First-principles data

r²SCAN+rVV10 predicts that MoTeS4 in No. 10 has a distance from tellurium to the closest atom in its first coordination shell of 2.579 Å and a longest Te bond length in the first coordination shell of 2.617 Å.